r2SCAN run on BiAlO3 (space group R3m) (remark: signs depend on the cell's orientation) finished: second-harmonic coefficient (d31) = -11.2 pm/V, second-harmonic coefficient (d22) = 7.32 pm/V, second-harmonic coefficient (d33) = -0.41 pm/V
r2SCAN run on ordered W0.625Mo0.375 (space group P4/mmm) finished: permittivity at 633 nm (ε1) = 5.5, permittivity at 633 nm (ε2) = 28
HSE06 run on Sb2S3 (space group P-1), Vac_S defect, on the 2i (0.28, 0.43, 0.61) site (remark: further charges may be stable; From another starting structure this defect rearranged the whole cell, so a lower form exists, its energies are upper limits, and its levels may be wrong) finished: transition level above valence band (+2/0) = 0.55 eV, transition level below conduction band (+2/0) = 1.89 eV, transition level above valence band (0/-2) = 2.42 eV, transition level below conduction band (0/-2) = 0.02 eV
HSE06 + SOC run on K2AgAs (space group Cmcm), p-type carriers finished: Seebeck coefficient at 300 K (doping 1e+18 per cm³) = 630 μV/K, Seebeck coefficient at 300 K (doping 1e+19 per cm³) = 434 μV/K, Seebeck coefficient at 300 K (doping 1e+20 per cm³) = 252 μV/K, Seebeck coefficient at 300 K (doping 1e+21 per cm³) = 118 μV/K
r2SCAN+rVV10 run on ScTaO4 (010) grown on CaSO4 (010) finished: work of separation = 0.787 J/m², shortest distance across = 2.34 Å, interface dipole = 0.116 eV
PBEsol run on In4Ga2AlAs7 (space group Cm), Vac_As^0 defect (site 1 of 7), 42-atom simulation cell, with respect to the elemental phases finished: formation energy = 2.24 eV
r2SCAN+rVV10 run on Ge4SbTe5 (space group Immm) finished: states at Fermi level with spin-orbit coupling = 0.38 per eV per atom
rigid-ion Morse (force field) run on MgZn5O6 (space group P-3m1), -0.5% uniaxial strain along [0001] finished: volume = 9.1 Å³ per atom
r2SCAN+rVV10 run on a-Si31C51N18 (at.%, mass density 2.903 g cm⁻³) (remark: a learned potential made the glass) finished: pressure = 0.2 GPa
r2SCAN run on PdSnF6 (space group P-31c) finished: shear modulus = 23.3 GPa, Young's modulus = 58.8 GPa, Poisson ratio = 0.26, density = 5.12 g/cm³, hydrostatic bulk modulus = 40.3 GPa, universal anisotropy index = 1.6
r2SCAN+rVV10 run on CrSbSe3 (space group Pnma), at T = 600 K finished: median free path (heat carriers) = 7.1 nm, median speed (heat carriers) = 1.7 km/s, median lifetime (heat carriers) = 5.0 ps
r2SCAN+U run on Mg(VO)2(PO4)2 (space group C2/m), at 600 K finished: lattice thermal conductivity (a) = 2.9 W/(m K), lattice thermal conductivity (b) = 4.6 W/(m K), lattice thermal conductivity (c) = 4.2 W/(m K)